Calculated properties

* LiAcCd2O4 in Cmcm: r2SCAN shifted to the HSE06 gap refractive index at 589 nm (along a) 2.19, refractive index at 589 nm (along b) 2.12, refractive index at 589 nm (along c) 2.14
* P₂Se in P2₁/m, under biaxial strain of -1.5% in the (001) plane: HSE06+D3(BJ) volume 19.1 Å³ per atom